Computed values

HISS run on ordered MgSn0.5Si0.5P2 [I-4] finished: HISS-predicted energy gap = 2.61 eV, calculated HISS minimum direct gap minus fundamental gap = 0.00 eV